First-principles data

hexagonal PdTi4N3 (P63/mmc) / r2SCAN / unit-cell volume (16 atoms) 177.1 Å³
tetragonal BaFeCoP2 (I-4m2) / SOGGA / unit-cell volume 168.6 Å³ / number of atoms in the cell 10
tetragonal Ba2ZrPbO6 (P4/mmm) / PBEsol / unit-cell volume (Z = 1) 151.9 Å³ / volume per atom 15.19 Å³
orthorhombic MgO3(O2) (Pmm2) / r2SCAN / unit-cell volume 78.60 Å³ / number of atoms in the cell 6 / volume per atom 13.10 Å³
rhombohedral MgSc2HfO6 (R3) / r2SCAN / unit-cell volume (hexagonal axes, 30 atoms) 347.3 Å³
SmPt2Si2 (I4/mmm) / r2SCAN / unit-cell volume (10 atoms) 174.7 Å³
zinc-blende CdS (F-43m) / PBE / unit-cell volume 208.2 Å³ / number of formula units Z 4 / volume per atom 26.03 Å³
Ni4Cu3In3 (P2/m) / MACE-MPA-0 (machine-learned potential) / unit-cell volume (Z = 1) 156.8 Å³